Calculated properties

Within r²SCAN+U, CsCoF5 [P4/m, no. 83] (remark: the magnetic order is undecided) is found to have a net magnetic moment of 0.00 μB/atom. CsNbO2F2 [Amm2, no. 38] was studied in r²SCAN+rVV10, where its net magnetic moment equals 0.00 μB/atom. Within PBEsol, AgAlGe [Ama2, no. 40] is found to have a net magnetic moment of 0.00 μB/atom. Within r2SCAN, YbMgAg [Pnma, no. 62] is found to have a net magnetic moment of 0.00 μB/atom. RbAuPo [P63/mmc] was studied in r2SCAN, where its net magnetic moment equals 0.00 μB/atom. Within r2SCAN, Ca3GdBi3 [P213, no. 198] is found to have a net magnetic moment of 0.00 μB/atom. Na5AuSb2 [Pmma] was studied in r²SCAN+rVV10, where its net magnetic moment equals 0.00 μB/atom. Within r2SCAN, CsWO2F3 [Imma, no. 74] is found to have a net magnetic moment of 0.00 μB/atom. Within PBEsol, a thin (100)-oriented layer of MnP (about 8 Å thick, with As for the outermost P) is found to have a net magnetic moment of 0.98 μB/atom. Within r²SCAN+rVV10, Gd2CCl2 [P3m1, no. 156] is found to have a net magnetic moment of 0.00 μB/atom. Y2O2(O2) [P21/c, no. 14] was studied in r²SCAN+rVV10, where its net magnetic moment equals 0.00 μB/atom. Th2Os [I4/mcm, no. 140] was studied in r2SCAN, where its net magnetic moment equals 0.00 μB/atom.